compound & symmetry & functional & net moment [μB/formula unit] \\
\hline
Be2N2Zn & P-3m1 & HSE06 & 0.00 \\